DFT results

crystal; space group; method; result
Sr4ZnIn; P4/mmm, #123; SevenNet-0 (machine-learned potential); "unit-cell volume 239.7 Å³; number of atoms in the cell 6; volume per atom 39.95 Å³"
K2W3Mo3Se6; Pm, #6; r2SCAN; unit-cell volume (14 atoms) 329.8 Å³
LaLuV2O6; P21, #4; r2SCAN+U; "unit-cell volume 232.4 Å³; number of formula units Z 2"
Al2AsP; Pmc21, #26; MACE-MPA-0 (machine-learned potential); unit-cell volume (8 atoms) 176.9 Å³